Calculated properties

Task: estimate the PBEsol+DMFT at 600 K with a fixed double counting, paramagnetic result for BePt2Fe (P4/mmm).
Answer: charge gap of the paramagnetic DMFT solution 0.0 eV, instantaneous local moment (DFT+DMFT) 2.911 Bohr magnetons and long-time μ_loc (DMFT) 2.74 Bohr magnetons